First-principles data

| Crystal | Space group | Method | Result |
|---|---|---|---|
| indium aluminum phosphide (InAl2P3) | Cc, No. 9 | r2SCAN+rVV10 | unit-cell volume 525.4 Å³; number of formula units Z 4; volume per atom 21.89 Å³ |
| gadolinium cobalt germanide (GdCoGe3) | I4mm, No. 107 | SevenNet-l3i5 (machine-learned potential) | unit-cell volume (10 atoms) 181.7 Å³ |